Simulation summary

compound	space group	theory	result
orthorhombic MoRh2Zn2	#65	r2SCAN meta-GGA	occupation n_4d per Mo atom 5.1; Mo 4d-band center vs. E_F (occupied states) -2.82 eV; occupation n_4d per Rh atom 8.4; Rh 4d-band center vs. E_F (occupied states) -2.81 eV; occupation n_3d per Zn atom 10; Zn 3d-band center vs. E_F (occupied states) -7.31 eV
trigonal Zr2Cu3AuAl2	#156	r2SCAN meta-GGA	occupation n_3p per Al atom 2.7; Al 3p-band center vs. E_F (occupied states) -3.13 eV
orthorhombic BaCa6Mg6	#71	r2SCAN meta-GGA	occupation n_5p per Ba atom 6.0; Ba 5p-band center vs. E_F (occupied states) -14.41 eV
rhombohedral Ba3Pd7Sn2	#166	r2SCAN meta-GGA	occupation n_5p per Ba atom 5.9; Ba 5p-band center vs. E_F (occupied states) -13.91 eV; occupation n_4d per Pd atom 9.5; Pd 4d-band center vs. E_F (occupied states) -2.84 eV; occupation n_5s per Sn atom 1.5; Sn 5s-band center vs. E_F (occupied states) -7.88 eV
tetragonal Y3Pt12Ga	#123	r2SCAN meta-GGA	occupation n_4p per Ga atom 2.1; Ga 4p-band center vs. E_F (occupied states) -4.99 eV
rhombohedral NaIn2NpBr6	#146	r2SCAN+U	occupation n_5s per In atom 2.0; In 5s-band center vs. VBM (occupied states) -2.46 eV; occupation n_5p per In atom 0.7; occupation n_6d per Np atom 1.7; occupation n_5f per Np atom 4.2; Np 5f-band center vs. VBM (occupied states) -0.34 eV
anti-ReO3 Cu3N	-	r2SCAN meta-GGA	occupation n_3d per Cu atom 9.6; Cu 3d-band center vs. VBM (occupied states) -2.85 eV; occupation n_2p per N atom 4.6; N 2p-band center vs. VBM (occupied states) -5.99 eV
monoclinic Y2Zr4In3N3	#15	r2SCAN meta-GGA	occupation n_5p per In atom 2.3; In 5p-band center vs. E_F (occupied states) -2.64 eV; occupation n_2p per N atom 4.0; N 2p-band center vs. E_F (occupied states) -4.89 eV
tetragonal Fe14ZnSi	#123	r2SCAN meta-GGA	occupation n_3d per Fe atom 6.8; Fe 3d-band center vs. E_F (occupied states) -2.43 eV; occupation n_3d per Zn atom 9.9; Zn 3d-band center vs. E_F (occupied states) -7.44 eV; occupation n_3p per Si atom 3.3; Si 3p-band center vs. E_F (occupied states) -4.48 eV
monoclinic RbVPS5	#12	r2SCAN+rVV10	occupation n_4p per Rb atom 6.0; Rb 4p-band center vs. VBM (occupied states) -10.50 eV; occupation n_3d per V atom 3.7; V 3d-band center vs. VBM (occupied states) -2.67 eV; occupation n_3p per P atom 2.8; occupation n_3p per S atom 4.6
tetragonal TbCu2Si2	#139	r2SCAN meta-GGA	occupation n_5d per Tb atom 2.4; Tb 5d-band center vs. E_F (occupied states) -3.01 eV; occupation n_3d per Cu atom 9.7; Cu 3d-band center vs. E_F (occupied states) -3.89 eV; occupation n_3p per Si atom 3.2; Si 3p-band center vs. E_F (occupied states) -3.68 eV
Ir3Te2Se4	C2/m	r2SCAN meta-GGA	occupation n_4p per Se atom 4.3; Se 4p-band center vs. E_F (occupied states) -3.82 eV